{"formula": "LaSbO4", "sg": "P21/c", "case": "(11-2) surface, terminated by a half-occupied layer of O over O, 2 O, a half-occupied layer of O and Sb2O", "xc": "DFT-r2SCAN", "surface energy σ [J/m^2]": 0.87}
{"formula": "amorphous 94.2SiO2·5.8P2O5", "xc": "DFT-r2SCAN", "remark": "a learned potential made the glass", "static dielectric constant ε_0": 4.091}
{"formula": "Sm2Ir3PdSi4", "sg": "P-4m2", "xc": "SevenNet-0 (machine-learned potential)", "formation energy from the elements [eV/atom]": -1.03}
{"formula": "NASICON-type BaZr4(PO4)6", "case": "300 K", "xc": "DFT-r2SCAN", "median free path ℓ of the phonons that carry heat [nm]": 2.2}
{"formula": "La3AgGeSe7", "sg": "P63", "xc": "r2SCAN+rVV10", "formation energy from the elements [eV/atom]": -1.63}
{"formula": "TeO2F2", "sg": "P4/mmm", "xc": "r2SCAN+rVV10 shifted to the HSE06 gap", "theoretical energy difference ΔE (absorption onset minus band gap) [eV]": 1.61, "energy at which direct absorption first reaches 10 per micrometre [eV]": 5.37, "589 nm absorption coefficient due to k-conserving transitions [per μm]": 0.00, "limiting efficiency of a 0.5-micrometre-thick solar cell based on the direct absorption spectrum [%]": 0.2}
{"formula": "AgAsS", "sg": "Pnma", "case": "(101) surface, terminated by S over Ag", "xc": "DFT-r2SCAN", "vertical relaxation of surface sulfur (negative towards the centre of the slab) [angstrom]": 0.19}
{"formula": "Cs2Zn4V4O15", "sg": "C2/c", "xc": "DFT-r2SCAN", "DOS effective mass m_d* of the conduction band [m₀]": 15, "effective density of states in the conduction band at 300 K [cm^-3]": 1.5e+21, "E_CB2 − E_CB1 [eV]": 0.00, "hole mass [m₀]": 10, "hole DOS mass m_dh [m₀]": 12, "N_V (300 K) [cm^-3]": 9.9e+20}
{"formula": "InS", "sg": "R-3m", "case": "600 K", "xc": "r2SCAN+rVV10", "frequency at 50% cumulative lattice thermal conductivity [cm-1]": 50, "frequency at 90% cumulative lattice thermal conductivity [cm-1]": 95}
{"formula": "CdHfO3", "sg": "Pnma", "xc": "G₀W₀@r2SCAN", "theoretical E_g,dir − E_g (G0W0, no excitonic effects) [eV]": 0.00}
{"formula": "Am2TaVO6", "sg": "P21/c", "xc": "r2SCAN+U", "average net Bader charge per Am atom [e]": 1.85, "average net Bader charge per Ta atom [e]": 2.90, "average net Bader charge per V atom [e]": 1.58, "average net Bader charge per O atom [e]": -1.36}
{"formula": "Mn6CoIr", "sg": "Cmmm", "xc": "DFT-r2SCAN", "K_0 [GPa]": 97}
{"formula": "CdAt2", "sg": "I-42d", "xc": "PET-MAD-S 1.6 (machine-learned potential)", "remark": "doubtful: it relaxed to a cell whose proportions differ from the given one's by over 8%", "volume per atom [Å³ per atom]": 43.7}
{"formula": "CaAu2Ga2", "sg": "P4/nmm", "xc": "DFT-r2SCAN", "spectral position of the reflectivity minimum [nm]": 740, "minimum reflectance of the dip [%]": 66}
{"formula": "CuInZrSe2S", "sg": "Cmcm", "case": "electrons", "xc": "HSE06 with spin–orbit coupling", "thermoelectric power (TEP) at 900 K with doping of 1e+18 per cubic centimetre [μV/K]": -274, "thermoelectric power (TEP) at 900 K with doping of 1e+19 per cubic centimetre [μV/K]": -486, "thermoelectric power (TEP) at 900 K with doping of 1e+20 per cubic centimetre [μV/K]": -300, "thermoelectric power (TEP) at 900 K with doping of 1e+21 per cubic centimetre [μV/K]": -107}
{"formula": "MgB2C2", "sg": "Cmce", "case": "Al on Mg's site, site 8d at 0.15 0 0", "xc": "r2SCAN with HSE06 band edges", "charge-state transition level (+1/0) referenced to the VBM [eV]": 1.84, "charge-state transition level (+1/0) under the CBM [eV]": 0.05}